PET-OMat-S (machine-learned potential) predicts that AlGaSbAs (space group Pmm2) has a conventional cell volume of 107.3 Å³ and a number of atoms in the cell of 4.